formula	symmetry	system	theory	remark	result	measured
Se	C2/c, #15	-	r²SCAN+rVV10	-	convex hull distance ΔE_hull 74 meV per atom; cohesive energy 2.63 eV per atom; mass per unit volume 4.54 g/cm³	Se (P3121): cohesive energy = 227.2 kJ/mol (sublimation enthalpy at 298 K); Se (hexagonal-rhombohedral (grey, metallic), P3121): density = 4.82 g/cm³
wolframite-type GaO₄Ta	P2/c, #13	tantalum-site vacancy (VTa), defect formation energy minimized over growth conditions	r²SCAN with HSE06 band edges	further charges may be stable	energy of defect formation with the Fermi level at the gap centre 6.65 eV	-
MoN₃Y	P2₁/m, #11	-	r²SCAN + SOC	-	undoped Seebeck coefficient at 900 K 49 uV/K	-
pyrochlore Ge₂O₇Y₂	-	iron dopant on an yttrium site (FeY)	HSE06	further charges may be stable	(2+/0) defect level above the top of the valence band 0.20 eV; (2+/0) defect level below the bottom of the conduction band 4.98 eV; (0/-) defect level above the top of the valence band 2.84 eV; (0/-) defect level below the bottom of the conduction band 2.35 eV	-
AgO₆SbSr₃	R3̄c, #167	-	r2SCAN	-	ratio of bulk to shear moduli (K/G) 2.06; vl 5.31 km s⁻¹; shear wave velocity 2.89 km s⁻¹; mean acoustic wave velocity 3.22 km s⁻¹; Debye temperature 390 K; glass limit of κ_lat 1.0 W/mK	-
TaPdAl	I4mm	-	r2SCAN	-	elastic stiffness C11 306 GPa; elastic stiffness C12 130 GPa; elastic stiffness C13 141 GPa; elastic stiffness C33 278 GPa; elastic stiffness C44 121 GPa; elastic stiffness C66 56.4 GPa	-
Ce₂KSe₂Te₄	C2/m, #12	-	r²SCAN+rVV10	-	atomic volume 32.8 Å³ per atom	-
F₂La₂NiO₃	Cccm, #66	-	r²SCAN+U	-	mass per unit volume 6.59 g/cm³; formation energy with respect to competing phases 108 meV per atom	-
Ir₂MgSc	P4/mmm, #123	-	r2SCAN	-	imaginary part of the interband dielectric function at 0.5 eV 23; imaginary part of the interband dielectric function at 0.75 eV 9.2; imaginary part of the interband dielectric function at 1 eV 8.8; imaginary part of the interband dielectric function at 1.25 eV 10; imaginary part of the interband dielectric function at 1.5 eV 20; imaginary part of the interband dielectric function at 2 eV 16	-
HfZrCSb	P63mc	-	LDA (VWN)	-	mean density of states in a window of roughly ±0.2 eV centred on EF 0.508 states/eV per atom	-
In₂LaPt	Cmcm, #63	-	r2SCAN	-	small-sphere absorption in water over the 400–700 nm range 20 μm²/μm³; small-sphere absorption in water over the 700–1350 nm range 6.9 μm²/μm³	-
Pd2PtAu	R-3m	-	r2SCAN	-	mean imaginary part of the interband dielectric function from 800 to 2500 nm 49	-
In₃PdPt₂Y₃	P6̄2m, #189	-	r2SCAN	-	orbital-resolved DOS at EF for Y 4d (eV⁻¹ per Y atom) 0.97; orbital-resolved DOS at EF for Pd 4d (eV⁻¹ per Pd atom) 0.19; orbital-resolved DOS at EF for Pt 5d (eV⁻¹ per Pt atom) 0.20; orbital-resolved DOS at EF for In 5s (eV⁻¹ per In atom) 0.025; orbital-resolved DOS at EF for In 5p (eV⁻¹ per In atom) 0.72	-
In₁₁Mo₁₂O₄₈V	Cmmm, #65	-	HSE06	-	E_f -1.80 eV per atom	-
Cl₆Rb₃Sc	Fm3̄m, #225	CB electrons	HSE06 + SOC	-	S (300 K, doping 1e+18 cm⁻³) -737 uV/K; S (300 K, doping 1e+19 cm⁻³) -538 uV/K; S (300 K, doping 1e+20 cm⁻³) -340 uV/K; S (300 K, doping 1e+21 cm⁻³) -142 uV/K	-
Al₂Y₃Zn	P3̄m1, #164	-	r2SCAN	-	orbital-resolved DOS at EF for Y 4d (eV⁻¹ per Y atom) 0.71; orbital-resolved DOS at EF for Zn 3d (eV⁻¹ per Zn atom) 0.012; orbital-resolved DOS at EF for Al 3p (eV⁻¹ per Al atom) 0.18	-
ordered ZnSn₀.₅Si₀.₅N₂	Pmn2₁, #31	nickel dopant on a tin site (NiSn)	HSE06	-	(0/-) defect level above the top of the valence band 0.60 eV; (0/-) defect level below the bottom of the conduction band 1.95 eV; (-/2-) defect level above the top of the valence band 1.86 eV; (-/2-) defect level below the bottom of the conduction band 0.70 eV	-
defect chalcopyrite Ga₂HgS₄	-	-	r2SCAN	-	1D u_rms(Hg) at 0 K 0.043 Å; 1D u_rms(Ga) at 0 K 0.045 Å; 1D u_rms(S) at 0 K 0.052 Å	-
X1 oxyorthosilicate-type La₂SiO₅(100) covered by Pt(111)	-	-	r²SCAN+rVV10 with HSE06 band edges	-	Schottky barrier to the conduction band 3.55 eV	-
MgSiF6	R-3	electrons	r²SCAN + SOC	-	S (900 K, doping 1e+18 cm⁻³) -563 uV/K; S (900 K, doping 1e+19 cm⁻³) -366 uV/K; S (900 K, doping 1e+20 cm⁻³) -179 uV/K	-
CH3NH3F	R3m	-	r²SCAN+rVV10	-	energy separation ΔE to the next valence band 0.22 eV	-
CaFeSi2O6	P-1	-	r²SCAN+U	-	convex hull distance ΔE_hull 8 meV per atom; mass per unit volume 3.41 g/cm³	CaFeSi2O6 (hedenbergite, C2/c): density = 3.53 g/cm³
LiPaTe₃Tl	P2₁/m, #11	-	r²SCAN+rVV10 shifted to the HSE06 gap	-	computed absorption onset relative to the band gap 0.30 eV; E_onset (direct absorption, α = 10/μm) 3.54 eV; 589 nm absorption coefficient due to k-conserving transitions 0.00 per μm; ideal solar cell efficiency for a 0.5 μm thick absorber with direct absorption only 12.3 %	-
beta-Ga₂O₃	-	tantalum in an interstitial position (Taᵢ), defect formation energy minimized over growth conditions	r²SCAN with HSE06 band edges	further charges may be stable	E_f(q = +3, EF = E_VBM) -3.65 eV	-
amorphous Al95Hf5 oxide	-	-	r²SCAN+rVV10	a learned potential made the glass; this method failed its lab check; its conductivities tend to be low	thermal conductivity at 300 K from Allen-Feldman theory 1.46 W/mK; thermal diffusivity a (T = 300 K) 0.583 mm²/s	-
Sr3AuIn3Ge2	P-62m	-	r2SCAN	-	imaginary part of the interband dielectric function at 0.5 eV 5.8; imaginary part of the interband dielectric function at 0.75 eV 17; imaginary part of the interband dielectric function at 1 eV 26; imaginary part of the interband dielectric function at 1.25 eV 38; imaginary part of the interband dielectric function at 1.5 eV 33; imaginary part of the interband dielectric function at 2 eV 30	-
Na2NiH4	I4/mmm	neutral Na vacancy, 35-atom cell, from the pure elements	HSE06	doubtful: it includes the strain energy of another functional's geometry	formation enthalpy 0.65 eV	-
cadmium ferrite (CdFe₂O₄)	-	-	BLYP	-	a 8.875 Å	a = 8.69 Å (cF56)
MoO₂Sn	C2/m, #12	-	r²SCAN+rVV10	-	electronic density of states N(EF) with SO coupling 0.15 per eV per atom	-
amorphous SiO₂	-	interstitial oxygen (Oᵢ), site-to-site average	r2SCAN	the same calculation in HSE06 failed its lab check; a learned potential made the glass	(+/0) defect level above the top of the valence band 0.18 eV; (0/-) defect level above the top of the valence band 3.12 eV; (-/2-) defect level above the top of the valence band 3.68 eV; (0/2-) defect level above the top of the valence band 3.40 eV	-
pyrochlore-type La₂O₇Zr₂	-	-	HSE06	doubtful	hole conductivity effective mass (directional harmonic mean) 0.797 m0	-
ordered IrSn₀.₅Ge₀.₅	P2₁/c, #14	-	r2SCAN	-	closest Ir–Ge contact distance 2.46 Å; closest Ir–Sn contact distance 2.70 Å	-